Computed values

Formula	Symmetry	Method	DOS(EF) [per eV per atom]
Ni20Y6P13	P-6, hexagonal	r2SCAN	0.54
ZnNb5Sb2	I4/mcm, tetragonal	r2SCAN	0.62
Rb2U3Po6	C2/m	r²SCAN+rVV10	0.43
Ti2NiPdCu2Ga2	P-4m2	r2SCAN	0.40
Al8Pt2Mn	Immm, orthorhombic	r2SCAN	0.29
Mg4Rh3Cu	I4/mmm	r2SCAN	0.31
InNb4C2N	P-6m2, hexagonal	r2SCAN	0.38
Ga2ZrSc2	P4/mbm, tetragonal	r2SCAN	0.82
AlWZr	R-3m, rhombohedral	r2SCAN	0.49
Ni3Rh3Ir2	C2/m	r2SCAN	1.21
Rh2CoNb	P4/mmm, tetragonal	r2SCAN	0.39
Au2PtNb2	Immm, orthorhombic	r2SCAN	0.70
In2AuEu	Cmcm, orthorhombic	r2SCAN	0.47
Fe2La2I	P6_3/mmc, hexagonal	r²SCAN+rVV10	0.36
Co3Fe3Si2	R3m, rhombohedral	r2SCAN	0.18
GaPdRuSc	F-43m, cubic	r2SCAN	0.20
Y8As3Se4	C2/m, monoclinic	r²SCAN+rVV10	0.39
CuMg11La	C2/m, monoclinic	r2SCAN	0.38
Pt4Ni5Fe4	I4/m, tetragonal	r2SCAN	0.48
AuSr2Sb2	C2/m, monoclinic	r²SCAN+rVV10	0.067
FeY3C3	Cmcm, orthorhombic	r2SCAN	0.32
NbTa2Zr	P4/mmm, tetragonal	r2SCAN	1.37
Cu2UP2	P-3m1, trigonal	r2SCAN	0.28
Ba3ScTe2O9	P-3m1	r2SCAN	0.12
BiZn2Au10	Fmmm, orthorhombic	r2SCAN	0.31
Sn2LaGe	P4/mmm, tetragonal	r2SCAN	0.57
Pt4Pd	Immm, orthorhombic	r2SCAN	1.60
CuPt2Li6	R-3m, rhombohedral	r2SCAN	0.26
RhTaTe4	Pmn2_1, orthorhombic	r²SCAN+rVV10	0.13
Au3La	Fm-3m, cubic	r2SCAN	0.25
Zn5Pd4Nb	P4/mmm, tetragonal	r2SCAN	0.30
Ca3Ga2Bi4	C2/c	r²SCAN+rVV10	0.030